Computed values

triclinic Na2 O7 Se2 (space group #2) by r2SCAN+rVV10 -> crystal density 3.52 g/cm^3, energy relative to competing phases -13 meV per atom, crystal binding energy relative to isolated atoms 3.71 eV atom⁻¹
rhombohedral Cs2 Hg1 Rb2 Sb2 (space group #166) by r2SCAN+rVV10 -> occupation n_5s per Sb atom 1.8, DOS-weighted average of E − E_VBM over occupied Sb 5s states -7.99 eV, occupation n_5p per Sb atom 4.6, DOS-weighted average of E − E_VBM over occupied Sb 5p states -0.79 eV
LiFeWO4Cl (space group P21/m) by r2SCAN+U -> W–O nearest-neighbor distance 1.75 angstrom, Fe–O nearest-neighbor distance 2.02 angstrom, Li–O nearest-neighbor distance 2.08 angstrom, Fe–Cl nearest-neighbor distance 2.51 angstrom
trigonal Mn8 Nb3 W1 (space group #156) by DFT-r2SCAN -> minimum Mn–Mn interatomic distance 2.41 angstrom, Nb–Mn nearest-neighbor distance 2.86 angstrom, Nb–W nearest-neighbor distance 2.87 angstrom
orthorhombic iodine oxide trifluoride (space group #19) by r2SCAN+rVV10 -> average Bader charge of I 3.06 e, average Bader charge of O -1.08 e, average Bader charge of F -0.66 e
monoclinic titanium trisulfide (space group #11), substitutional Bi impurity at the Ti site, 1-in-8 replacement by r2SCAN+D3(BJ)-ATM -> net μ_spin per cell 1 μ_B, maximum local spin moment 0.090 μ_B
orthorhombic As1 Ga3 S2 (space group #71) by DFT-HSE06 -> formation energy per atom -0.34 eV atom⁻¹
monoclinic pentabismuth heptaoxide nitrate (space group #14), O self-interstitial, assuming phase equilibrium with the bulk decomposition products by r2SCAN with HSE06 band edges (remark: further charges may be stable) -> defect formation energy E^f for a mid-gap Fermi level 0.44 eV